Computed values

Ga4 Sr1 Y1 (#119)
functional: SevenNet-0 (machine-learned potential)
shear modulus (Hill average): 12.83 GPa
Young's modulus (Hill average): 35.56 GPa
elastic constant C11: 65.54 GPa
elastic constant C12: 39.49 GPa
elastic constant C13: 44.76 GPa
elastic constant C33: 85.66 GPa

Mn2AlGe (I4mm), on the lattice of Mn2GaGe
functional: r²SCAN
remark: doubtful: the cells may be in different spin or electronic states, so their differences needn't come from the stated change
density of states within about 0.2 eV of the Fermi level: 0.742 states/eV per atom
mean Fermi velocity: 1.747 10⁵ m/s